tetragonal Cu$_3$PS$_4$ (copper(I) tetrathiophosphate) in I$\bar{4}$2m (T = 300 K) was studied in r2SCAN, where its a-axis lattice thermal conductivity equals 4.3 W/m-K, its b-axis lattice thermal conductivity equals 4.3 W/m-K and its κ$_{ph}$ ∥ c equals 4.6 W/m-K.

hexagonal LaSF (lanthanum sulfofluoride) in P6$_3$/mmc (T = 600 K) was studied in r2SCAN, where its a-axis lattice thermal conductivity equals 2.3 W/m-K, its b-axis lattice thermal conductivity equals 2.3 W/m-K and its κ$_{ph}$ ∥ c equals 1.7 W/m-K.

Within r2SCAN+U+rVV10, rhombohedral CsMnCl$_3$ (caesium manganese chloride) in R$\bar{3}$m (T = 300 K) is found to have a lattice thermal conductivity (k$_L$) of 0.79 W/m-K, an isotopically pure lattice thermal conductivity of 0.80 W/m-K, a polycrystalline lattice thermal conductivity (100 nm grain size) of 0.71 W/m-K, a phononic thermal diffusivity of 0.55 mm²/s, a constant-volume heat capacity of 1.45 MJ/(m³ K) and a heat-capacity-weighted anharmonic phonon linewidth as a percentage of frequency of 6.2.

AgInGeTe4 in I-4 (at 300 K) was studied in r2SCAN+rVV10, where its lattice thermal conductivity (k$_L$) equals 2.2 W/m-K, its isotopically pure lattice thermal conductivity equals 2.3 W/m-K, its polycrystalline lattice thermal conductivity (100 nm grain size) equals 1.4 W/m-K, its phononic thermal diffusivity equals 1.8 mm²/s, its constant-volume heat capacity equals 1.25 MJ/(m³ K) and its heat-capacity-weighted anharmonic phonon linewidth as a percentage of frequency equals 1.4.

Ba3Fe2WO9 in P-3m1 (at 300 K) was studied in r2SCAN+U, where its a-axis lattice thermal conductivity equals 4.4 W/m-K, its b-axis lattice thermal conductivity equals 4.4 W/m-K and its κ$_{ph}$ ∥ c equals 5.0 W/m-K.

Within r2SCAN, Nb2Co2AlBi in I-42d (at 300 K) is found to have an a-axis lattice thermal conductivity of 13 W/m-K, a b-axis lattice thermal conductivity of 13 W/m-K and a κ$_{ph}$ ∥ c of 9.5 W/m-K.

Within r2SCAN+rVV10, monoclinic AuGaSe$_2$ (gold gallium selenide) in Cc (T = 300 K) is found to have an a-axis lattice thermal conductivity of 1.4 W/m-K, a b-axis lattice thermal conductivity of 0.89 W/m-K and a κ$_{ph}$ ∥ c of 0.96 W/m-K.

Within r2SCAN, monoclinic RhAsP in P2$_1$/c (T = 300 K) is found to have a lattice thermal conductivity (k$_L$) of 37 W/m-K, an isotopically pure lattice thermal conductivity of 37 W/m-K, a polycrystalline lattice thermal conductivity (100 nm grain size) of 16 W/m-K, a phononic thermal diffusivity of 17 mm²/s, a constant-volume heat capacity of 2.23 MJ/(m³ K) and a heat-capacity-weighted anharmonic phonon linewidth as a percentage of frequency of 0.30.

monoclinic Sr$_2$B$_2$O$_5$ (distrontium diborate) in P2$_1$/c (T = 300 K) was studied in r2SCAN, where its a-axis lattice thermal conductivity equals 2.6 W/m-K, its b-axis lattice thermal conductivity equals 2.3 W/m-K and its κ$_{ph}$ ∥ c equals 1.9 W/m-K.

Within r2SCAN+rVV10, orthorhombic CaYAgTe$_2$Se in Cmcm (T = 300 K) is found to have an a-axis lattice thermal conductivity of 1.4 W/m-K, a b-axis lattice thermal conductivity of 0.91 W/m-K and a κ$_{ph}$ ∥ c of 0.93 W/m-K.

Within r2SCAN, MgGaRhO4 in P4122 (at 300 K) is found to have an a-axis lattice thermal conductivity of 32 W/m-K, a b-axis lattice thermal conductivity of 32 W/m-K and a κ$_{ph}$ ∥ c of 32 W/m-K.

Within r2SCAN, orthorhombic Cu$_2$CdSiSe$_2$S$_2$ in Fmm2 (T = 300 K) is found to have an a-axis lattice thermal conductivity of 3.4 W/m-K, a b-axis lattice thermal conductivity of 3.8 W/m-K and a κ$_{ph}$ ∥ c of 2.9 W/m-K.

orthorhombic In$_2$Se$_3$ (indium sesquiselenide) in Imm2 (T = 300 K) was studied in r2SCAN+rVV10, where its a-axis lattice thermal conductivity equals 4.2 W/m-K, its b-axis lattice thermal conductivity equals 1.7 W/m-K and its κ$_{ph}$ ∥ c equals 1.8 W/m-K. In the lab, In2Se3 (α1, hexagonal) shows a thermal conductivity of 1.05 W/(m K) (300 K, lattice part). In the lab, In2Se3 (β, R-3m) shows a thermal conductivity of 4 W/(m K) (in the basal plane, 5 nm thick layer, micro-Raman with FEA).

Within r2SCAN+rVV10, MnThTe3 in Cmcm (at 300 K) is found to have a lattice thermal conductivity (k$_L$) of 1.1 W/m-K, an isotopically pure lattice thermal conductivity of 1.1 W/m-K, a polycrystalline lattice thermal conductivity (100 nm grain size) of 0.94 W/m-K, a phononic thermal diffusivity of 0.82 mm²/s, a constant-volume heat capacity of 1.38 MJ/(m³ K) and a heat-capacity-weighted anharmonic phonon linewidth as a percentage of frequency of 3.8.

monoclinic MnIn$_2$AlS$_6$ (manganese indium aluminum sulfide) in C2/c (T = 300 K) was studied in r2SCAN, where its a-axis lattice thermal conductivity equals 1.8 W/m-K, its b-axis lattice thermal conductivity equals 1.9 W/m-K and its κ$_{ph}$ ∥ c equals 1.8 W/m-K.

mullite-type Al$_5$O$_6$(BO$_3$) (T = 300 K) was studied in r2SCAN, where its lattice thermal conductivity (k$_L$) equals 9.5 W/m-K, its isotopically pure lattice thermal conductivity equals 9.6 W/m-K, its polycrystalline lattice thermal conductivity (100 nm grain size) equals 5.6 W/m-K, its phononic thermal diffusivity equals 4.1 mm²/s, its constant-volume heat capacity equals 2.31 MJ/(m³ K) and its heat-capacity-weighted anharmonic phonon linewidth as a percentage of frequency equals 1.1. In experiments on it, the thermal conductivity is 4.96 W/(m K) (ceramic, 298 K, 99% dense).

cubic LaAu$_3$Sc$_4$O$_{12}$ (lanthanum gold scandium oxide) in Im$\bar{3}$ (T = 600 K) was studied in r2SCAN, where its lattice thermal conductivity (k$_L$) equals 7.1 W/m-K, its isotopically pure lattice thermal conductivity equals 7.2 W/m-K, its polycrystalline lattice thermal conductivity (100 nm grain size) equals 4.7 W/m-K, its phononic thermal diffusivity equals 2.2 mm²/s, its constant-volume heat capacity equals 3.20 MJ/(m³ K) and its heat-capacity-weighted anharmonic phonon linewidth as a percentage of frequency equals 2.4.

triclinic GeTeSe in P1 (T = 600 K) was studied in r2SCAN+rVV10, where its lattice thermal conductivity (k$_L$) equals 1.1 W/m-K, its isotopically pure lattice thermal conductivity equals 1.1 W/m-K, its polycrystalline lattice thermal conductivity (100 nm grain size) equals 0.93 W/m-K, its phononic thermal diffusivity equals 0.80 mm²/s, its constant-volume heat capacity equals 1.32 MJ/(m³ K) and its heat-capacity-weighted anharmonic phonon linewidth as a percentage of frequency equals 3.8.

trigonal NaSr$_3$Gd(PO$_4$)$_3$F in P$\bar{3}$ (T = 300 K) was studied in r2SCAN, where its lattice thermal conductivity (k$_L$) equals 1.4 W/m-K, its isotopically pure lattice thermal conductivity equals 1.4 W/m-K, its polycrystalline lattice thermal conductivity (100 nm grain size) equals 1.2 W/m-K, its phononic thermal diffusivity equals 0.62 mm²/s, its constant-volume heat capacity equals 2.21 MJ/(m³ K) and its heat-capacity-weighted anharmonic phonon linewidth as a percentage of frequency equals 3.5.

Within r2SCAN, Sr2AgF6 in Cmce (at 300 K) is found to have an a-axis lattice thermal conductivity of 3.0 W/m-K, a b-axis lattice thermal conductivity of 3.3 W/m-K and a κ$_{ph}$ ∥ c of 3.2 W/m-K.

olivine Mn$_2$GeS$_4$ (T = 600 K) was studied in r2SCAN, where its a-axis lattice thermal conductivity equals 0.91 W/m-K, its b-axis lattice thermal conductivity equals 1.3 W/m-K and its κ$_{ph}$ ∥ c equals 1.7 W/m-K.

Within r2SCAN, GdMoO4F in P21/c (at 600 K) is found to have a lattice thermal conductivity (k$_L$) of 1.3 W/m-K, an isotopically pure lattice thermal conductivity of 1.3 W/m-K, a polycrystalline lattice thermal conductivity (100 nm grain size) of 1.2 W/m-K, a phononic thermal diffusivity of 0.49 mm²/s, a constant-volume heat capacity of 2.64 MJ/(m³ K) and a heat-capacity-weighted anharmonic phonon linewidth as a percentage of frequency of 7.9.

hexagonal Cs$_3$W$_2$Cl$_9$ (cesium tungsten chloride) in P6$_3$/mmc (T = 300 K) was studied in r2SCAN+U+rVV10, where its a-axis lattice thermal conductivity equals 0.60 W/m-K, its b-axis lattice thermal conductivity equals 0.60 W/m-K and its κ$_{ph}$ ∥ c equals 0.55 W/m-K.

triclinic CdGe$_2$O$_5$ in P$\bar{1}$ (T = 300 K) was studied in r2SCAN, where its lattice thermal conductivity (k$_L$) equals 3.9 W/m-K, its isotopically pure lattice thermal conductivity equals 3.9 W/m-K, its polycrystalline lattice thermal conductivity (100 nm grain size) equals 3.0 W/m-K, its phononic thermal diffusivity equals 1.4 mm²/s, its constant-volume heat capacity equals 2.72 MJ/(m³ K) and its heat-capacity-weighted anharmonic phonon linewidth as a percentage of frequency equals 2.4.